Calculated properties

According to DFT-r2SCAN, VCrRh (P4/nmm) has a volume-specific absorption cross-section σ_abs/V of a small sphere in H₂O (400–700 nm) of 7.9 μm²/μm³ and a volume-specific absorption cross-section σ_abs/V of a small sphere in H₂O (700–1350 nm) of 3.1 μm²/μm³.
At the DFT-r2SCAN level, BaPt4Sn2 (I4/mcm) shows a volume-specific absorption cross-section σ_abs/V of a small sphere in H₂O (400–700 nm) of 19 μm²/μm³ and a volume-specific absorption cross-section σ_abs/V of a small sphere in H₂O (700–1350 nm) of 7.7 μm²/μm³.
At the DFT-r2SCAN level, BaCu2Sn2 (I4/mmm) shows a volume-specific absorption cross-section σ_abs/V of a small sphere in H₂O (400–700 nm) of 19 μm²/μm³ and a volume-specific absorption cross-section σ_abs/V of a small sphere in H₂O (700–1350 nm) of 9.5 μm²/μm³.
According to DFT-r2SCAN, ZrZn2Ge (I4/mmm) has a volume-specific absorption cross-section σ_abs/V of a small sphere in H₂O (400–700 nm) of 11 μm²/μm³ and a volume-specific absorption cross-section σ_abs/V of a small sphere in H₂O (700–1350 nm) of 4.2 μm²/μm³.
According to DFT-r2SCAN, ErIrGa (Pnma) has a volume-specific absorption cross-section σ_abs/V of a small sphere in H₂O (400–700 nm) of 15 μm²/μm³ and a volume-specific absorption cross-section σ_abs/V of a small sphere in H₂O (700–1350 nm) of 5.3 μm²/μm³.
At the DFT-r2SCAN level, NiCuZnGa (P4mm) shows a volume-specific absorption cross-section σ_abs/V of a small sphere in H₂O (400–700 nm) of 23 μm²/μm³ and a volume-specific absorption cross-section σ_abs/V of a small sphere in H₂O (700–1350 nm) of 4.2 μm²/μm³.
At the DFT-r2SCAN level, CaNiAl3 (P2_1/m) shows a volume-specific absorption cross-section σ_abs/V of a small sphere in H₂O (400–700 nm) of 17 μm²/μm³ and a volume-specific absorption cross-section σ_abs/V of a small sphere in H₂O (700–1350 nm) of 5.4 μm²/μm³.
At the DFT-r2SCAN level, Zr3Pt2 (P4/mbm) shows a volume-specific absorption cross-section σ_abs/V of a small sphere in H₂O (400–700 nm) of 17 μm²/μm³ and a volume-specific absorption cross-section σ_abs/V of a small sphere in H₂O (700–1350 nm) of 3.9 μm²/μm³.
At the DFT-r2SCAN level, Zr6PdAl (I4/mmm) shows a volume-specific absorption cross-section σ_abs/V of a small sphere in H₂O (400–700 nm) of 17 μm²/μm³ and a volume-specific absorption cross-section σ_abs/V of a small sphere in H₂O (700–1350 nm) of 4.2 μm²/μm³.
According to DFT-r2SCAN, NaAu3Ge (Pa-3) has a volume-specific absorption cross-section σ_abs/V of a small sphere in H₂O (400–700 nm) of 16 μm²/μm³ and a volume-specific absorption cross-section σ_abs/V of a small sphere in H₂O (700–1350 nm) of 3.8 μm²/μm³.
According to DFT-r2SCAN, ordered Hf0.8Zr0.2Ru (P4/mmm) has a volume-specific absorption cross-section σ_abs/V of a small sphere in H₂O (400–700 nm) of 11 μm²/μm³ and a volume-specific absorption cross-section σ_abs/V of a small sphere in H₂O (700–1350 nm) of 4.7 μm²/μm³.
According to DFT-r2SCAN, LaRhSi2 (R-3m) has a volume-specific absorption cross-section σ_abs/V of a small sphere in H₂O (400–700 nm) of 17 μm²/μm³ and a volume-specific absorption cross-section σ_abs/V of a small sphere in H₂O (700–1350 nm) of 8.6 μm²/μm³.